Calculated properties

Calculations on monoclinic FeMnO12V4 (space group C2) with PBE+U yield a magnetic moment of 9.0 μB per formula unit. With r²SCAN, we obtain for LiNbB4 (space group P6/mmm) a net moment of 0.00 μB/formula unit. Calculations on tetragonal CeClTe (space group P4/nmm) with HSE (remark: other calculations of this phase find no net moment) yield a net moment of 1.00 μB/formula unit. Calculations on tetragonal LaMn2V (space group P4/nmm) with r²SCAN yield a net magnetic moment of 0.42 μB/formula unit. Calculations on perovskite EuH3Li with r²SCAN yield a total spin moment per formula unit of 7.0 μB. With r²SCAN+rVV10, we obtain for tetragonal NaSe4Tl2V (space group I-4) a net moment of 0.00 μB/formula unit. With GGA-PBEsol, we obtain for tetragonal Co2FeNi (space group P4/mmm) a total magnetic moment of 6.32 μB/formula unit. With r²SCAN+rVV10, we obtain for orthorhombic Al7As6LiSe2 (space group Pmc2_1) a net magnetic moment of 0.00 μB/formula unit. With LDA, we obtain for orthorhombic Si4Y5 (space group Pnma) a magnetic moment of 0.00 μB/formula unit. With r²SCAN, we obtain for Al4BCP (space group Imma) a total spin moment of 0.00 μB/formula unit. With GGA-PBEsol, we obtain for orthorhombic Br5ClNa2V2 (space group Amm2) (remark: not the ground state; doubtful: two programs disagree under PBEsol) a total magnetic moment of 5.97 μB/formula unit. Calculations on orthorhombic Pd3Ti2 (space group Cmcm) with GGA-PBEsol yield a total spin moment of 0.00 μB/formula unit. With HSEsol, we obtain for Zn4SnP2S3 (space group I-4m2) a total magnetic moment of 0.00 μB/formula unit. With r²SCAN, we obtain for rhombohedral C2Nb2Ti (space group R-3m) a total spin moment of 0.00 μB per formula unit. Calculations on monoclinic Gd2HfN3 (space group C2/m) with r²SCAN yield a net moment of 0.00 μB per formula unit. Calculations on orthorhombic Au4Y3Zn2 (space group Imm2) with r²SCAN yield a total spin moment per formula unit of 0.00 μB. Calculations on trigonal CuF6LiSr (space group P312) with WC yield a magnetic moment of 2.00 μB/formula unit. Calculations on tetragonal Co4Fe5Pt (space group P4/mmm) with MS2 (remark: another spin order may be lower) yield a total spin moment of 22.03 μB/formula unit. Calculations on tetragonal Fr4S4V (space group P4_2/nmc) with r²SCAN+rVV10 yield a total spin moment of 1.00 μB per formula unit. With r²SCAN, we obtain for NdSmO3 (space group Ibca) (remark: 4f moments left out) a total magnetic moment of 0.00 μB per formula unit. Calculations on rhombohedral CCa5La2 (space group R-3m) with GGA-PBE yield a total magnetic moment of 0.00 μB per formula unit. Calculations on cubic P3Pd (space group Im-3) with r²SCAN yield a total spin moment of 0.00 μB/formula unit. Calculations on cubic Ga4P12Si7Te4 (space group P-43n) with r²SCAN+rVV10 yield a net moment per formula unit of 0.00 μB. With HSE, we obtain for monoclinic La2Mo3O12 (space group C2/c) a net magnetic moment of 0.00 μB/formula unit. With r²SCAN, we obtain for monoclinic Al3Ba4Zn2 (space group C2/m) a magnetic moment per formula unit of 0.00 μB. Calculations on orthorhombic Rb2Se3Ti (space group Cmcm) with GGA-PBE yield a total magnetic moment of 0.00 μB/formula unit. With r²SCAN+U, we obtain for triclinic Ba2Fe5O10 (space group P1) a total spin moment per formula unit of 4.00 μB. Calculations on W2ReSi2 (space group I4/mmm) with r²SCAN yield a net moment of 0.00 μB per formula unit. With r²SCAN, we obtain for modified spinel Mg2O4Si a total spin moment per formula unit of 0.00 μB. Calculations on CaPt3B2 (space group P6/mmm) with r²SCAN yield a magnetic moment of 0.00 μB per formula unit. Calculations on ordered spinel Li2MgMn3O8 with r²SCAN yield a net moment per formula unit of 9.00 μB. Calculations on triclinic FeLi4O12SbTe2 (space group P1) with r²SCAN+U yield a net magnetic moment per formula unit of 0.00 μB.